| Compound | Symmetry | Theory | Electron density of states mass [m_e] | Effective density of conduction states at 300 K [per cm³] | Distance to the next conduction band [eV] | Hole mass [m_e] | Hole density of states mass [m_e] | Effective density of valence states at 300 K [per cm³] |
|---|---|---|---|---|---|---|---|---|
| C13H10ClNO2 | P-1 | r2SCAN+rVV10 | 4.9 | 2.7e+20 | 0.02 | 4.5 | 5.5 | 3.2e+20 |